BaTiPoO6 in P-31c; DFT-HSE06; calculated bandgap energy: 2.82 eV
monoclinic ScPdLaS3 in No. 11; DFT-HSE06; calculated bandgap energy: 0.00 eV
ordered Hf0.5Zr0.5O2 in No. 119, biaxial ε∥ = -1.5%, (001) plane; DFT-HSE06; calculated bandgap energy: 5.91 eV
Na3GdCl6 in R3; DFT-HSE06; calculated bandgap energy: 6.47 eV
LaIn2S4 in Cmmm; DFT-HSE06; calculated bandgap energy: 0.00 eV
orthorhombic ZnCu2GeTe2S2 in No. 42; r2SCAN+rVV10; calculated bandgap energy: 0.00 eV
KAlGe in P-6m2; DFT (LDA); calculated bandgap energy: 0.22 eV
ordered AgBr0.5I0.5, nanosheet, 180°-twisted bilayer with I in the hollow position; DFT (LDA); calculated bandgap energy: 1.08 eV
hexagonal InHf2N in No. 194, (11-20)-plane biaxial strain: +3%, cell clamped out of plane; DFT-r2SCAN; calculated bandgap energy: 0.00 eV
tetragonal ordered In0.6Al0.4Sb in No. 119; DFT-HSE06; calculated bandgap energy: 0.97 eV
trigonal Ru4Sr5O15 in No. 165; DFT-r2SCAN; calculated bandgap energy: 0.78 eV
hexagonal GaMg2 in No. 189; optB88-vdW; calculated bandgap energy: 0.00 eV
C16H15Cl2NO2S in P-1; DFT-HSE06; calculated bandgap energy: 4.74 eV
CsRb2CuO2 in I4/mmm; DFT-HSE06; calculated bandgap energy: 2.84 eV
C28H30O2N8Se8S4 in P-1; HSE06+D3; calculated bandgap energy: 2.21 eV
orthorhombic VAsO4F in No. 19; r2SCAN+U+rVV10; calculated bandgap energy: 1.26 eV